Calculations on hexagonal Zr<sub>5</sub>NiSb<sub>3</sub> (P6<sub>3</sub>/mcm, hexagonal) with r²SCAN yield a 1D u<sub>rms</sub>(Zr) at 0 K of 0.036 Å, a 1D u<sub>rms</sub>(Ni) at 0 K of 0.046 Å and a 1D u<sub>rms</sub>(Sb) at 0 K of 0.034 Å.
With r2SCAN with HSE06 band edges, we obtain for a PtGa<sub>2</sub>/O-terminated diamond(001) Schottky junction (remark: this method failed its lab check) an n-type Schottky barrier of 3.95 eV and a p-type Schottky barrier of 1.35 eV.
With HSE, we obtain for tetragonal Ni<sub>4</sub>PdAlP (P4/mmm, tetragonal) a calculated band gap of 0.00 eV.
With HSE06+D3, we obtain for CClN (Pmmn) (at 1.5 GPa) a lowest zone-center optical phonon frequency (negative if imaginary) of 74.66 1/cm.
Calculations on monoclinic Ca<sub>8</sub>ZnSn<sub>2</sub> (C2/m, monoclinic) with r²SCAN yield a worst-axis resistivity scaling figure of merit ρ<sub>0</sub> × λ of 69.1 ×10⁻¹⁶ Ω m² and a degree of transport spin polarisation of 20 %.
Calculations on the trigonal BiGeTe<sub>3</sub> (0001) surface (P-31m, trigonal) (terminated by 3 Te over Ge, from the bulk band edges) with r2SCAN+rVV10 yield a surface ionization energy of 4.98 eV.
Calculations on orthorhombic Eu<sub>3</sub>Sb<sub>4</sub>S<sub>9</sub> (Pnma, orthorhombic) with PBE0 yield a calculated direct gap E<sub>g</sub>^dir of 1.54 eV.
Calculations on rhombohedral LiNpCl<sub>6</sub> (R-3, rhombohedral) with r2SCAN+rVV10 shifted to the HSE06 gap yield a calculated onset energy in excess of the band gap E<sub>g</sub> of 0.04 eV, a threshold energy for direct absorption of 10 per micrometer of 3.54 eV, a linear absorption coefficient (direct transitions, 589 nm) of 0.00 per μm and a limiting efficiency of a 0.5-micrometre-thick solar cell based on the direct absorption spectrum of 7.8 %.
Calculations on orthorhombic NbCoB<sub>2</sub> (Pnma, orthorhombic) with r²SCAN yield a phonon free energy F<sub>ph</sub>(50 K) of 75 meV atom⁻¹, a phonon free energy F<sub>ph</sub>(100 K) of 75 meV atom⁻¹, a phonon free energy F<sub>ph</sub>(200 K) of 68 meV atom⁻¹, a phonon free energy F<sub>ph</sub>(298 K) of 55 meV atom⁻¹, a phonon free energy F<sub>ph</sub>(600 K) of -20 meV atom⁻¹ and a phonon free energy F<sub>ph</sub>(1000 K) of -173 meV atom⁻¹.
Calculations on rhombohedral Ag<sub>8</sub>SF<sub>6</sub> (R-3, rhombohedral) with HSE yield a calculated band gap of 1.21 eV.
Calculations on electron carriers in hexagonal BaZn<sub>3</sub>ScGaO<sub>7</sub> (P6<sub>3</sub>mc, hexagonal) with HSE06+SOC yield a Seebeck coefficient S at T = 600 K and doping concentration 1e+18 cm⁻³ of -449 uV/K, a Seebeck coefficient S at T = 600 K and doping concentration 1e+19 cm⁻³ of -255 uV/K and a Seebeck coefficient S at T = 600 K and doping concentration 1e+20 cm⁻³ of -94 uV/K.
Calculations on cubic Sr<sub>2</sub>Ir<sub>2</sub>O<sub>7</sub> (Fd-3m, cubic) with HSE yield a calculated band gap of 0.00 eV.
Calculations on electrons in InAl2Sb3 (Cc) with HSE06+SOC yield a Seebeck coefficient S at room temperature and doping concentration 1e+18 cm⁻³ of -473 uV/K, a Seebeck coefficient S at room temperature and doping concentration 1e+19 cm⁻³ of -280 uV/K, a Seebeck coefficient S at room temperature and doping concentration 1e+20 cm⁻³ of -122 uV/K and a Seebeck coefficient S at room temperature and doping concentration 1e+21 cm⁻³ of -48 uV/K.
With r²SCAN, we obtain for orthorhombic VCoNi<sub>6</sub> (Amm2, orthorhombic) a shortest Co–Ni bond length of 2.45 Å, a first-neighbor distance r(Ni–Ni) of 2.46 Å and a shortest V–Ni bond length of 2.46 Å.
Calculations on NiRu2Pt2 (I4/mmm) with r²SCAN yield a Fermi-level DOS projected onto Ni 3d orbitals (per eV per Ni atom) of 1.57, a Fermi-level DOS projected onto Ru 4d orbitals (per eV per Ru atom) of 0.98 and a Fermi-level DOS projected onto Pt 5d orbitals (per eV per Pt atom) of 0.57.
Calculations on monoclinic Ti<sub>2</sub>Mn<sub>3</sub>Al (C2/m, monoclinic) with r²SCAN yield a G of 84 GPa and an elastic modulus (E) of 181 GPa.